Calculated properties

Calculations on cubic copper(I) tetracyanoborate (CuBC₄N₄) (P4̄3m) with r2SCAN yield a single-crystal elastic constant C11 of 74.2 GPa, a single-crystal elastic constant C12 of 65.4 GPa and a single-crystal elastic constant C44 of 10.4 GPa.
Calculations on monoclinic Ca₈Ag₂Sn (C2/m) with r2SCAN (remark: elastically unstable) yield a single-crystal elastic constant C11 of 51.1 GPa, a single-crystal elastic constant C12 of 19.4 GPa, a single-crystal elastic constant C13 of 14.6 GPa, a single-crystal elastic constant C22 of 51.6 GPa, a single-crystal elastic constant C23 of 16.0 GPa and a single-crystal elastic constant C33 of 40.0 GPa.
Calculations on orthorhombic ScAlB₃ (Cmcm) with r2SCAN yield a single-crystal elastic constant C11 of 352 GPa, a single-crystal elastic constant C12 of 83.4 GPa, a single-crystal elastic constant C13 of 49.8 GPa, a single-crystal elastic constant C22 of 494 GPa, a single-crystal elastic constant C23 of 67.2 GPa and a single-crystal elastic constant C33 of 472 GPa.
Calculations on Hf4CuIn (P4/mmm) with r2SCAN yield a single-crystal elastic constant C11 of 209 GPa, a single-crystal elastic constant C12 of 43.7 GPa, a single-crystal elastic constant C13 of 82.3 GPa, a single-crystal elastic constant C33 of 180 GPa, a single-crystal elastic constant C44 of 78.0 GPa and a single-crystal elastic constant C66 of 35.6 GPa.